First-principles data

Pd8In2S (P4/mmm)
functional: r2SCAN
λ<sub>e</sub>-ph: 0.23
percentage of the electron-phonon coupling constant λ from the three lowest branches: 24 %
SC transition temperature (Tc): 0.00 K
anisotropic superconducting transition temperature: 0.00 K
Sommerfeld constant γ including the electron-phonon factor (1 + λ): 9.8 mJ/(K² mol of formula units)
total DOS at the Fermi level (both spins): 0.31 per eV per atom

orthorhombic CePtAl<sub>2</sub> (Cmcm)
functional: r2SCAN
worst-axis ρ<sub>0λ</sub>: 30.3 ×10⁻¹⁶ Ω m²

monoclinic Ni<sub>2</sub>Pd<sub>4</sub>Cu<sub>3</sub> (C2/m)
functional: r2SCAN + spin-orbit coupling
orbital moment μ<sub>L</sub> of Ni for b-axis magnetisation: 0.075 μB

La3Bi2Sb (Immm)
functional: r2SCAN+rVV10
elastic constant C<sub>44</sub>: 20.1 GPa
elastic constant C<sub>55</sub>: 59.4 GPa
elastic constant C<sub>66</sub>: 20.1 GPa

orthorhombic TiRh<sub>2</sub>Zn (Pmmm)
functional: r2SCAN+SOC
formation energy per atom: -0.81 eV per atom

trigonal NiPd<sub>2</sub>F<sub>9</sub> (P321)
functional: r2SCAN+U
remark: has imaginary modes; may be too low, without LO-TO splitting
highest lattice vibrational frequency: 623 cm-1

tetragonal LaScO<sub>2</sub>S (P4mm)
functional: r2SCAN
conduction-band effective mass parallel to the ab plane: 1.0 m_e
electron mass parallel to the c-axis: 1.1 m_e

Im-3m Na(110) on Pnma Np(010)
functional: r2SCAN+rVV10
ideal work of separation: 1.11 J/m²
shortest interatomic distance across the interface: 3.17 Å
CPD: -0.731 eV

trigonal Li<sub>4</sub>Cd<sub>2</sub>P<sub>2</sub>Se (P-3m1)
functional: Meep, on r2SCAN+D4 with the gap of HSE06
polarization extinction ratio (PER) of the wire grid at 248 nm: 42.1 dB
wire grid polarizer transmission (248 nm): 38 %

tetragonal Ce<sub>2</sub>PtRh<sub>5</sub>B<sub>2</sub> (I4/mmm)
functional: r2SCAN
remark: doubtful: it includes the strain energy of another functional's geometry
formation energy per atom: -0.77 eV per atom

trigonal SiGe<sub>4</sub>C (P3m1), under uniaxial strain of +2.25% in the [1-100] direction
functional: HISS
remark: without LO-TO splitting
highest-frequency Γ mode without LO–TO splitting: 690 cm-1

tetragonal MnRhAl<sub>2</sub> (101) (I4/mmm)
functional: PBEsol
work function Φ: 4.04 eV